Computed values

When CeTl$_2$P$_2$S$_7$ [#14] is calculated with r2SCAN+rVV10, the width of the fully spin-polarized energy window below the VBM is 1.15 eV and the energy separation between the spin-up and spin-down conduction band minima is 0.39 eV.
We ran r2SCAN+U on BaVP$_2$O$_8$ [#2] and found that its width of the fully spin-polarized energy window below the VBM is 1.07 eV and its energy separation between the spin-up and spin-down conduction band minima is 0.80 eV.
When Fr4NpF10 [I4/m] is calculated with r2SCAN+U, the width of the fully spin-polarized energy window below the VBM is 0.03 eV and the energy separation between the spin-up and spin-down conduction band minima is 0.87 eV.
When Mg2Mn3VS8 [C2/m] is calculated with DFT-r2SCAN, the width of the fully spin-polarized energy window below the VBM is 0.28 eV and the energy separation between the spin-up and spin-down conduction band minima is 0.21 eV.
When K$_4$Ac$_3$NpTe$_8$ (potassium actinium neptunium telluride) [#166] is calculated with r2SCAN+rVV10, the width of the fully spin-polarized energy window below the VBM is 0.62 eV and the energy separation between the spin-up and spin-down conduction band minima is 0.14 eV.
We ran r2SCAN+U on (VO)$_3$(AsO$_4$)$_2$·2H$_2$O [#2] and found that its width of the fully spin-polarized energy window below the VBM is 1.69 eV and its energy separation between the spin-up and spin-down conduction band minima is 0.80 eV.
We ran DFT-r2SCAN on RbNiPuS$_3$ (rubidium nickel plutonium sulfide) [#63] and found that its width of the fully spin-polarized energy window below the VBM is 0.48 eV and its energy separation between the spin-up and spin-down conduction band minima is 1.36 eV.
We ran r2SCAN+U on CuLi$_6$B$_4$O$_{10}$ [#2] and found that its width of the fully spin-polarized energy window below the VBM is 0.79 eV and its energy separation between the spin-up and spin-down conduction band minima is 2.58 eV.
When BaW$_2$O$_6$ (barium tungsten oxide) [#12] is calculated with r2SCAN+U, the width of the fully spin-polarized energy window below the VBM is 2.16 eV and the energy separation between the spin-up and spin-down conduction band minima is 0.60 eV.
When CuGaCrO$_4$ (copper gallium chromium oxide) [#91] is calculated with r2SCAN+U, the width of the fully spin-polarized energy window below the VBM is 0.95 eV and the energy separation between the spin-up and spin-down conduction band minima is 2.43 eV.
We ran DFT-r2SCAN on GdRaSi$_4$N$_7$ [#186] and found that its width of the fully spin-polarized energy window below the VBM is 0.08 eV and its energy separation between the spin-up and spin-down conduction band minima is 0.06 eV.
When Zn$_2$CrF$_6$ (zinc chromium fluoride) [#14] is calculated with r2SCAN+U, the width of the fully spin-polarized energy window below the VBM is 3.81 eV and the energy separation between the spin-up and spin-down conduction band minima is 0.07 eV.